Simulation summary

crystal & symmetry & system & functional & remark & result \\
\hline
BaSi2O2N2 & Pbcn & N vacancy & DD-RSH-CAM & - & charge-state transition level (3+/2+) referenced to the VBM 1.39 eV; charge-state transition level (3+/2+) under the CBM 4.40 eV; charge-state transition level (2+/+) referenced to the VBM 3.47 eV; charge-state transition level (2+/+) under the CBM 2.31 eV; charge-state transition level (+/0) referenced to the VBM 4.05 eV; charge-state transition level (+/0) under the CBM 1.74 eV \\
Sr$_{3}$WN$_{4}$ & Pmn2$_{1}$, No. 31 & W antisite on the N site, site 4b, x/a = 0.2, y/b = 0.69, z/c = 0.55 & HSE06 & further charges may be stable & charge-state transition level (2+/+) referenced to the VBM 1.24 eV; charge-state transition level (2+/+) under the CBM 1.89 eV; charge-state transition level (+/0) referenced to the VBM 2.30 eV; charge-state transition level (+/0) under the CBM 0.83 eV \\
BaGe$_{2}$P$_{2}$ & P4$_{2}$mc, No. 105 & P-site vacancy & HSE06 & - & charge-state transition level (+/0) referenced to the VBM 0.62 eV; charge-state transition level (+/0) under the CBM 0.64 eV; charge-state transition level (0/−) referenced to the VBM 0.74 eV; charge-state transition level (0/−) under the CBM 0.51 eV \\
RbTiO(PO4) & Pna21 & F on O's site, site 4a at 0.22 0.55 0.68 & HSE06 & - & charge-state transition level (+/0) referenced to the VBM 3.95 eV; charge-state transition level (+/0) under the CBM 0.84 eV \\
monoclinic strontium metaniobate & - & O-site vacancy, on the 4e position, fractional coordinates 0.25, 0.14, 0.37 & DD-RSH-CAM & further charges may be stable & charge-state transition level (2+/+) referenced to the VBM 4.92 eV; charge-state transition level (2+/+) under the CBM 0.69 eV \\
Li$_{4}$SrP$_{2}$ & R-3m, No. 166 & Mg atom occupying a Li lattice site, on the 6c site with fractional coordinates (0, 0, 0.14) & HSE06 & - & charge-state transition level (+/0) referenced to the VBM 1.62 eV; charge-state transition level (+/0) under the CBM 0.03 eV \\
HfI4 & C2/c & I vacancy, site 8f at 0.05 0.37 0.12 & HSE06 & - & charge-state transition level (+/0) referenced to the VBM 1.91 eV; charge-state transition level (+/0) under the CBM 0.96 eV; charge-state transition level (0/−) referenced to the VBM 2.62 eV; charge-state transition level (0/−) under the CBM 0.24 eV \\
β-gallium oxide & - & Na interstitial defect & HSE06 & - & charge-state transition level (+/0) referenced to the VBM 4.18 eV; charge-state transition level (+/0) under the CBM 0.03 eV \\
Rb$_{2}$Sb$_{2}$Se$_{3}$S & P1, No. 1 & Se-site vacancy, Wyck. 1a, frac. coords. 0.93 0.46 0.93 & DD-RSH-CAM & further charges may be stable & charge-state transition level (2+/+) referenced to the VBM 0.94 eV; charge-state transition level (2+/+) under the CBM 1.71 eV; charge-state transition level (+/0) referenced to the VBM 1.22 eV; charge-state transition level (+/0) under the CBM 1.44 eV \\
monoclinic zirconia & - & pair made of a Ta atom occupying a Zr lattice site and a Ga atom occupying a Zr lattice site & HSE06 & the host may rearrange around Ga_Zr–Ta_Zr(+2) & charge-state transition level (2+/+) referenced to the VBM 0.37 eV; charge-state transition level (2+/+) under the CBM 4.84 eV \\
MgZn$_{3}$S$_{4}$ & I-42m, No. 121 & N atom occupying a S lattice site & HSE06 & - & charge-state transition level (0/−) referenced to the VBM 0.54 eV; charge-state transition level (0/−) under the CBM 3.08 eV \\
MgBe$_{2}$S$_{3}$ & Cc, No. 9 & interstitial Be & DD-RSH-CAM & - & charge-state transition level (2+/0) referenced to the VBM 3.76 eV; charge-state transition level (2+/0) under the CBM 1.12 eV; charge-state transition level (0/−) referenced to the VBM 4.22 eV; charge-state transition level (0/−) under the CBM 0.65 eV; charge-state transition level (−/2−) referenced to the VBM 4.50 eV; charge-state transition level (−/2−) under the CBM 0.37 eV \\
Sr2GaTaO6 & I4/m & Sr vacancy & r2SCAN with HSE06 band edges & further charges may be stable & charge-state transition level (2+/−) referenced to the VBM 0.45 eV; charge-state transition level (2+/−) under the CBM 5.21 eV; charge-state transition level (−/2−) referenced to the VBM 0.80 eV; charge-state transition level (−/2−) under the CBM 4.86 eV \\
pirquitasite (silver zinc tin sulfide) & I-4, No. 82 & Zn antisite on the Sn site & HSE06 & - & charge-state transition level (−/2−) referenced to the VBM 0.74 eV; charge-state transition level (−/2−) under the CBM 0.90 eV \\
lanthanum zirconate & Fd-3m, No. 227 & Mg atom occupying a La lattice site & HSE06 & - & charge-state transition level (2+/+) referenced to the VBM 0.61 eV; charge-state transition level (2+/+) under the CBM 5.00 eV; charge-state transition level (+/−) referenced to the VBM 0.85 eV; charge-state transition level (+/−) under the CBM 4.75 eV \\
Ge2SiS4 & P21/c & F on S's site, site 4e at 0.25 0.54 0.41 & r2SCAN+rVV10 with HSE06 band edges & further charges may be stable & charge-state transition level (+/−) referenced to the VBM 2.00 eV; charge-state transition level (+/−) under the CBM 1.04 eV \\
M'-LuTaO4 & P2/c & interstitial Lu & r2SCAN with HSE06 band edges & - & charge-state transition level (3+/2+) referenced to the VBM 4.09 eV; charge-state transition level (3+/2+) under the CBM 1.66 eV \\
MgCuAs & P4/nmm, No. 129 & interstitial As & r2SCAN with HSE06 band edges & further charges may be stable & charge-state transition level (0/−) referenced to the VBM 0.01 eV; charge-state transition level (0/−) under the CBM 0.22 eV \\
a-Al$_{2}$SiO$_{5}$ & - & Cu atom occupying an Al site, site average & HSE06 & this method failed its lab check; a learned potential made the glass; HSE06 spreads holes too much in silica; the carrier often lies away from the defect & charge-state transition level (+/0) referenced to the VBM 0.56 eV; charge-state transition level (+/0) under the CBM 5.17 eV \\
Ga$_{5}$P$_{3}$Se$_{3}$ & Pmm2, No. 25 & Se antisite on the Ga site, 2h site at (0.5, 0.16, 0.5) & DD-RSH-CAM & further charges may be stable & charge-state transition level (+/0) referenced to the VBM 0.29 eV; charge-state transition level (+/0) under the CBM 1.51 eV; charge-state transition level (0/−) referenced to the VBM 0.47 eV; charge-state transition level (0/−) under the CBM 1.33 eV; charge-state transition level (−/3−) referenced to the VBM 1.73 eV; charge-state transition level (−/3−) under the CBM 0.07 eV \\
Zr(PO$_{4}$)F & C2/c, No. 15 & S atom occupying a F lattice site & r2SCAN with HSE06 band edges & further charges may be stable & charge-state transition level (3+/2+) referenced to the VBM 1.43 eV; charge-state transition level (3+/2+) under the CBM 4.71 eV; charge-state transition level (2+/+) referenced to the VBM 1.57 eV; charge-state transition level (2+/+) under the CBM 4.56 eV; charge-state transition level (+/0) referenced to the VBM 1.88 eV; charge-state transition level (+/0) under the CBM 4.25 eV \\
A-type lanthanum oxide & - & pair made of a Si atom occupying a La lattice site and a Hf atom occupying a La lattice site & HSE06 & the host may rearrange around Hf_La–Si_La(+4); the host may rearrange around Hf_La–Si_La(+5) & charge-state transition level (5+/4+) referenced to the VBM 0.37 eV; charge-state transition level (5+/4+) under the CBM 4.94 eV \\
zinc-blende GeSi & F-43m, No. 216 & W interstitial defect & r2SCAN with HSE06 band edges & - & charge-state transition level (+/0) referenced to the VBM 0.37 eV; charge-state transition level (+/0) under the CBM 0.73 eV \\
SrAlF5 & P21/c & Si on Al's site, site 4e at 0.3 0.21 0.66 & HSE06 & - & charge-state transition level (+/−) referenced to the VBM 7.80 eV; charge-state transition level (+/−) under the CBM 2.02 eV \\
epsilon-bismuth oxide & - & Pb atom occupying a Bi lattice site & DD-RSH-CAM & - & charge-state transition level (+/−) referenced to the VBM 1.35 eV; charge-state transition level (+/−) under the CBM 2.60 eV \\
2H-tin disulfide & - & S antisite on the Sn site & r2SCAN+rVV10 with HSE06 band edges & further charges may be stable & charge-state transition level (+/0) referenced to the VBM 0.30 eV; charge-state transition level (+/0) under the CBM 2.02 eV \\
double perovskite barium magnesium tungstate & Fm-3m, No. 225 & Co atom occupying a Mg lattice site & r2SCAN with HSE06 band edges & further charges may be stable & charge-state transition level (3+/2+) referenced to the VBM 1.15 eV; charge-state transition level (3+/2+) under the CBM 3.17 eV; charge-state transition level (2+/+) referenced to the VBM 1.28 eV; charge-state transition level (2+/+) under the CBM 3.04 eV; charge-state transition level (+/0) referenced to the VBM 1.82 eV; charge-state transition level (+/0) under the CBM 2.50 eV \\
Zn$_{3}$BeO$_{4}$ & Pmn2$_{1}$, No. 31 & interstitial O & r2SCAN with HSE06 band edges & further charges may be stable & charge-state transition level (+/0) referenced to the VBM 0.93 eV; charge-state transition level (+/0) under the CBM 2.55 eV; charge-state transition level (0/2−) referenced to the VBM 3.10 eV; charge-state transition level (0/2−) under the CBM 0.38 eV \\
hafnium triselenide & P2$_{1}$/m, No. 11 & N atom occupying a Se lattice site, on the 2e position, fractional coordinates 0.61, 0.25, 0.83 & HSE06 & - & charge-state transition level (+/0) referenced to the VBM 0.01 eV; charge-state transition level (+/0) under the CBM 0.94 eV; charge-state transition level (0/−) referenced to the VBM 0.45 eV; charge-state transition level (0/−) under the CBM 0.50 eV \\
boron nitride & F-43m, No. 216 & C atom occupying a N lattice site & PBE0 & - & charge-state transition level (+/0) referenced to the VBM 0.67 eV; charge-state transition level (0/−) referenced to the VBM 1.36 eV \\
CsPbAsO$_{4}$ & P2$_{1}$/m, No. 11 & Tl atom occupying a Pb lattice site & r2SCAN with HSE06 band edges & - & charge-state transition level (+/−) referenced to the VBM 1.70 eV; charge-state transition level (+/−) under the CBM 3.03 eV \\
MgZn$_{2}$Te$_{3}$ & Cc, No. 9 & Te-site vacancy, Wyck. 4a, frac. coords. 0.37 0.24 0.63 & DD-RSH-CAM & further charges may be stable & charge-state transition level (2+/0) referenced to the VBM 1.42 eV; charge-state transition level (2+/0) under the CBM 1.70 eV \\